[r²SCAN+rVV10] Zn2AsPSe6 [R3]: energy separation between the highest and second-highest valence bands at the VBM k-point = 0.62 eV, closest approach in energy of the next band to the lowest conduction band in the vicinity of the CBM = 0.62 eV, smallest energy separation to the next band among states near the valence band maximum = 0.30 eV, average in-plane hole effective mass = 0.50 m_0
[r²SCAN+rVV10] Ge2SiH [R-3m]: energy separation between the highest and second-highest valence bands at the VBM k-point = 0.00 eV, closest approach in energy of the next band to the lowest conduction band in the vicinity of the CBM = 0.37 eV, smallest energy separation to the next band among states near the valence band maximum = 0.00 eV, energy separation between the CBM and the opposite-spin conduction band edge = 0.00 eV, depth of the highest opposite-spin valence state below the valence band maximum = 0.00 eV, average in-plane electron effective mass = 0.10 m_0
[r²SCAN+rVV10] Sn2P2S6 [R-3]: energy separation between the highest and second-highest valence bands at the VBM k-point = 0.51 eV, closest approach in energy of the next band to the lowest conduction band in the vicinity of the CBM = 0.67 eV, smallest energy separation to the next band among states near the valence band maximum = 0.18 eV, average in-plane hole effective mass = 0.71 m_0
[r²SCAN+rVV10] RbMnS2 [C2/c]: energy separation between the highest and second-highest valence bands at the VBM k-point = 0.48 eV, closest approach in energy of the next band to the lowest conduction band in the vicinity of the CBM = 1.82 eV, smallest energy separation to the next band among states near the valence band maximum = 0.23 eV
[DFT (r2SCAN)] Li2BaTa2O7 [I4/mmm]: energy separation between the highest and second-highest valence bands at the VBM k-point = 0.10 eV, closest approach in energy of the next band to the lowest conduction band in the vicinity of the CBM = 0.07 eV, smallest energy separation to the next band among states near the valence band maximum = 0.00 eV
[DFT (r2SCAN)] Cd2PtTe2Br4 [P-3m1]: energy separation between the highest and second-highest valence bands at the VBM k-point = 0.00 eV, closest approach in energy of the next band to the lowest conduction band in the vicinity of the CBM = 0.35 eV, smallest energy separation to the next band among states near the valence band maximum = 0.00 eV, average in-plane hole effective mass (r2SCAN) = 0.73 m_0
[r²SCAN+rVV10] CaPbSb2Br4 [P21/m]: energy separation between the highest and second-highest valence bands at the VBM k-point = 0.38 eV, closest approach in energy of the next band to the lowest conduction band in the vicinity of the CBM = 0.19 eV, smallest energy separation to the next band among states near the valence band maximum = 0.37 eV, average in-plane electron effective mass = 0.18 m_0
[r²SCAN+rVV10] PbMnTeI2 [P3m1]: energy separation between the highest and second-highest valence bands at the VBM k-point = 0.35 eV, closest approach in energy of the next band to the lowest conduction band in the vicinity of the CBM = 0.42 eV, smallest energy separation to the next band among states near the valence band maximum = 0.22 eV
[r²SCAN+rVV10] Pb5Bi2S8 [P-3m1]: energy separation between the highest and second-highest valence bands at the VBM k-point = 0.48 eV, closest approach in energy of the next band to the lowest conduction band in the vicinity of the CBM = 0.11 eV, smallest energy separation to the next band among states near the valence band maximum = 0.33 eV, average in-plane electron effective mass = 0.22 m_0